When Cs1 Fe1 Ir1 O6 in P312, trigonal is calculated with r2SCAN+U, the avg. Bader vol. (Cs) is 36.8 Å3, the avg. Bader vol. (Fe) is 7.7 Å3, the avg. Bader vol. (Ir) is 10.3 Å3 and the avg. Bader vol. (O) is 15.6 Å3.